DFT results

Within r2SCAN+rVV10, C₁₁H₉Cl₂NO₆ (P-1, no. 2) is found to have an energy separation between the two highest valence bands of 0.04 eV.
YGaPo₂ (R-3m, no. 166) was studied in r2SCAN+rVV10, where its energy separation between the two highest valence bands equals 1.19 eV.
Within r2SCAN+rVV10, C₆H₃N₃O₂S (P2₁/c, no. 14) is found to have an energy separation between the two highest valence bands of 0.00 eV.
Within r2SCAN+rVV10, GaHfCl₅ (C2/c, no. 15) is found to have an energy separation between the two highest valence bands of 0.00 eV.
Within r2SCAN+rVV10, KLiZnCl4 (P21/m) is found to have an energy separation between the two highest valence bands of 0.19 eV.
Within r2SCAN+rVV10, BaS2 (C2/c) is found to have an energy separation between the two highest valence bands of 0.10 eV.
Within r2SCAN meta-GGA, B8O (C2/m) is found to have an energy separation between the two highest valence bands of 0.00 eV.
NaYTe₂ (R-3m, no. 166) was studied in r2SCAN+rVV10, where its energy separation between the two highest valence bands equals 0.00 eV.
Within r2SCAN+rVV10, C6H7BrO3 (P212121) is found to have an energy separation between the two highest valence bands of 0.00 eV.
Within r2SCAN+rVV10, In(NO₃)₃·5H₂O (C2/c, no. 15) is found to have an energy separation between the two highest valence bands of 0.00 eV.
Within r2SCAN meta-GGA, SrInNbO₅ (C2/c, no. 15) is found to have an energy separation between the two highest valence bands of 0.17 eV.
CsLi₂P (R-3m, no. 166) was studied in r2SCAN+rVV10, where its energy separation between the two highest valence bands equals 0.00 eV.
KCuP₂Se₅ (P2₁/c, no. 14) was studied in r2SCAN+rVV10, where its energy separation between the two highest valence bands equals 0.00 eV.
Within r2SCAN meta-GGA, BaMgAsF (P4/nmm, no. 129) is found to have an energy separation between the two highest valence bands of 0.00 eV.
Within r2SCAN meta-GGA, CdP₂O₆ (P2₁2₁2₁, no. 19) is found to have an energy separation between the two highest valence bands of 0.00 eV.
beta-YSF was studied in r2SCAN meta-GGA, where its energy separation between the two highest valence bands equals 0.00 eV.
Within r2SCAN+rVV10, LaPdBi (F-43m) is found to have an energy separation between the two highest valence bands of 0.00 eV.
K₂CaH₄ (I4/mmm, no. 139) was studied in r2SCAN meta-GGA, where its energy separation between the two highest valence bands equals 0.11 eV.
Within r2SCAN meta-GGA, Rb₂KTbF₆ (P2₁/c, no. 14) is found to have an energy separation between the two highest valence bands of 0.00 eV.
Cs3SbF6 (R3) was studied in r2SCAN meta-GGA, where its energy separation between the two highest valence bands equals 2.11 eV.
pyrochlore Y2Ge2O7 (Fd-3m) was studied in r2SCAN meta-GGA, where its energy separation between the two highest valence bands equals 0.00 eV.
CuAlTeSe (I2₁2₁2₁, no. 24) was studied in r2SCAN meta-GGA, where its energy separation between the two highest valence bands equals 0.00 eV.
Within r2SCAN meta-GGA, Al₂S₃ (Fddd, no. 70) is found to have an energy separation between the two highest valence bands of 0.00 eV.
Within r2SCAN+rVV10, BaSrMgAsP (Cmc2₁, no. 36) is found to have an energy separation between the two highest valence bands of 0.04 eV.
Within r2SCAN+rVV10, Li2BaGeSe3S (Cm) is found to have an energy separation between the two highest valence bands of 0.45 eV.
Within r2SCAN meta-GGA, KAcSnO4 (I4mm) is found to have an energy separation between the two highest valence bands of 0.08 eV.
Within r2SCAN+rVV10, CsAgMgBr₄ (P2₁/m, no. 11) is found to have an energy separation between the two highest valence bands of 0.24 eV.
Within r2SCAN meta-GGA, KIn(SeO₃)₂ (Pnma, no. 62) is found to have an energy separation between the two highest valence bands of 0.00 eV.
Within r2SCAN+rVV10, Te (P6₃mc, no. 186) is found to have an energy separation between the two highest valence bands of 0.58 eV.